Simulation summary

| compound | space group | case | experimental value | method | remark | result |
|---|---|---|---|---|---|---|
| Ni3GeTe2 | P63/mmc | - | - | r2SCAN+rVV10 | - | density of states within about 0.4 eV of the Fermi level 0.540 states/eV per atom |
| calcium platinum antimonide Ca$_{8}$Pt$_{2}$Sb | C2/m, monoclinic | - | - | r2SCAN meta-GGA | - | unscreened plasma energy of free electrons 2.18 eV; least unscreened plasma energy over polarisations 1.89 eV; lowest plasmon 10.32 eV; plasmonic quality −ε1/ε2 at 633 nm 0.46; sunlight absorbed by an opaque piece 48 %; daylight through a 10 nm film 47 % |
| ordered Mg$_{0.5}$Cd$_{1.5}$Sb$_{4}$SiBr$_{8}$ | P3m1, trigonal | (0001) facet | - | r2SCAN+rVV10 | - | surface energy 0.10 J/m2 |
| ordered Hf$_{0.5}$Ti$_{0.5}$B$_{2}$ | Pmmm, orthorhombic | - | - | HSE06 hybrid DFT | - | calculated band gap 0.00 eV |
| scandium titanium antimonide ScTi$_{2}$Sb | Cmcm, orthorhombic | - | - | r2SCAN meta-GGA | - | electrons per atom (filled shells, Sb 5p) 4.0; band centre from the Fermi level (filled shells, Sb 5p) -3.43 eV |
| Fe$_{3}$Pt intermetallic | I4/mmm, tetragonal | - | Fe3Pt (Cu3Au type, Pm-3m): saturation moment per atom 2.24 μB (0 K, ordered state) | r2SCAN with spin–orbit coupling | - | spin magnetisation 2.06 T |
| manganese antimonide MnSb$_{3}$ | Im$\bar{3}$, cubic | - | - | r2SCAN+rVV10 | - | calculated band gap 0.00 eV |
| AgIn$_{2}$SbTe$_{2}$ | I$\bar{4}$m2, tetragonal | valence-band holes | - | r2SCAN with spin–orbit coupling | The undoped crystal's own electrons and holes change the coefficient by 10 μV/K or more up to 10¹⁹ per cm³ at 300 K, up to 10¹⁹ at 600 K and up to 10²⁰ at 900 K, and the second set's often at heavier doping and lower temperature too. Those values, of which some even have their sign reversed, hang on the gap, and on giving electrons and holes the same relaxation time. r2SCAN usually makes a gap too narrow. HSE06 gives these bands a gap of 0.28 eV | highest power factor over relaxation time (with a coefficient of at least 100 microvolt per K, 600 K) 15 ×10¹⁰ W/(m K² s) |
| D019 MoCo$_{3}$ | P6$_{3}$/mmc, hexagonal | neutral molybdenum-site vacancy, Mo-rich conditions | - | r2SCAN meta-GGA | - | unrelaxed formation energy 3.24 eV; change of net moment 2.9 μB |
| MgY2F8 | C2/m | +1.5% uniaxial strain along [010] | - | PET-OMat-S (machine-learned potential) | - | energy relative to the unstrained cell 1.534 meV/atom; uniaxial stress, positive in tension 2.436 GPa |
| WNi$_{9}$Al$_{2}$ intermetallic | P4/mmm, tetragonal | - | - | r2SCAN meta-GGA | - | resistivity times mean free path along worst axis 70.3 ×10⁻¹⁶ Ω m² |
| KBa$_{4}$Sb$_{3}$O | I4/mcm, tetragonal | - | - | r2SCAN+rVV10 shifted to the HSE06 gap | - | refractive index at long wavelengths 2.67; electronic permittivity 7.14; refractive index at 589 nm 3.21; birefringence at long wavelengths 0.077; birefringence at 589 nm 0.155; onset of direct absorption at 1 per μm 2.00 eV |